Calculated properties

Crystal & Symmetry & Case & Method & Remark & Conduction-band effective mass [m₀] \\
\hline
triclinic In$_{2}$GaAlSb$_{3}$As & P1 & - & r²SCAN & - & 0.04 \\
triclinic Cs$_{2}$ZnP$_{2}$Se$_{6}$ & P$\bar{1}$ & - & r2SCAN+rVV10 & - & 0.78 \\
Sr2RhSbO6 & P21/c & - & r²SCAN & - & 1.40 \\
Ca2Al2Se3Te2 & P-3m1 & - & MGGAC & - & 0.36 \\
InSiTe3 & - & sheet, -1.5% biaxial strain in its plane & GLLB-SC & - & 0.35 \\
ZnBeS$_2$ & Pmc2$_1$ & - & GGA-PBEsol & doubtful & 0.38 \\
TiSn3S5Se3 & R3m & - & optB88-vdW & doubtful: the gap is so narrow that the bands may be inverted & 0.29 \\
YAgS2 & P-421m & - & GGA-PBEsol & - & 0.46 \\
Zn4Si3GeN8 & P1 & - & GGA-PBEsol & - & 0.29 \\
OsNaF$_6$ & Fm$\bar{3}$m & - & r²SCAN & - & 14.00 \\
RuK$_2$Cs$_2$O$_4$ & C2/m & - & r²SCAN & - & 8.00 \\
GaTlSiO$_4$ & P31c & - & r²SCAN & - & 0.81 \\
TaIn$_2$RbBr$_8$ & P2/m & - & r2SCAN+rVV10 & - & 1.50 \\
Cu$_2$C$_2$N$_2$SeS & Pc & 2 + 2 superlattice & GGA-PBEsol & doubtful & 0.54 \\
SrMg2Sb2O8 & P-3 & on the lattice of SrMg2P2O8 & GGA-PBEsol & - & 0.45 \\
MnK$_2$Cl$_4$F$_2$ & C2/m & - & r2SCAN+U & - & 8.40 \\
pseudowollastonite (calcium metasilicate) & C2/c & - & r²SCAN & - & 0.49 \\
PtS (platinum(II) sulfide) & P4$_2$/m & +0.75% shear strain between [100] and [001] & GGA-PBEsol & doubtful: the gap is so narrow that the bands may be inverted & 0.78 \\
Tb$_2$OSeF$_2$ & P6$_3$/m & - & r²SCAN & - & 2.20 \\
monoclinic indium tantalate & - & +1% biaxial strain in the (010) plane & mBJ & - & 1.22 \\
Na3LiZr2S6 & C2/m & - & r²SCAN & - & 0.77 \\
C$_6$H$_8$N$_8$O$_8$ & C2/m & - & rVV10 & - & 1.44 \\
VTl$_2$KO$_4$ & Pmn2$_1$ & - & r2SCAN+rVV10 & - & 0.87 \\
Ga$_3$In$_2$P$_4$Sb & Cm & - & GGA-PBEsol & - & 0.06 \\
C$_{14}$H$_9$Cu$_2$N$_5$S$_2$ & P2$_1$ & - & r2SCAN+rVV10 & - & 4.30 \\
C$_{17}$H$_{16}$N$_2$O$_3$ & P$\bar{1}$ & - & r2SCAN+rVV10 & - & 15.00 \\
Mg$_3$PbTeSSe$_2$ & Cm & - & HLE17 & - & 0.95 \\
Pr2O3 & Ia-3 & - & r²SCAN & - & 0.58 \\
InKCl$_3$ & R$\bar{3}$ & - & GGA-PBEsol & - & 0.54 \\
CsH$_2$SI & Pmma & - & HSE & doubtful: it relaxed to a cell whose proportions differ from the given one's by over 8% & 0.44 \\
In$_2$CaTe$_4$ & I422 & -4.5% biaxial strain in the (001) plane & DFT-LDA & - & 0.30 \\
NbVO$_5$ & P4/nmm & - & optB88-vdW & doubtful & 1.50 \\